Calculated properties

Cd3Hg4ZnS8 (Pm), neutral S vacancy (site 4 of 8), 32-atom cell, from the pure elements | PBEsol | formation energy: 1.64 eV
foordite tin niobate, neutral vacant Sn site, Sn-rich | r²SCAN | formation energy: 3.49 eV